Task: estimate the DFT-r2SCAN result for BaWTeO5F2 (space group P21/c).
Answer: electron Frohlich coupling 7.45, hole Frohlich coupling 5.83 and mean longitudinal polar phonon 53 meV

Q: What does r²SCAN+U+rVV10 give for saltonseaite (MnNaK₃Cl₆) (space group R3̄c)?
A: The electron effective mass is 34.00 electron masses.

Task: estimate the OFR2 result for RbMoTeO6 (space group P312) (+1% uniaxial strain along [0001]).
Answer: density of states within about 0.2 eV of the Fermi level 0.197 states/eV per atom

Task: estimate the Boltzmann equation in PET-OMat, on a structure that the potential relaxed and DFT didn't result for monoclinic NiGeO₃ (space group C2/c) (temperature: 300) (remark: without scattering by spins).
Answer: lattice thermal conductivity along b at 300 K by the Boltzmann equation in a learned potential 8.40 W/(m K) and lattice thermal conductivity along c at 300 K by the Boltzmann equation in a learned potential 13.17 W/(m K)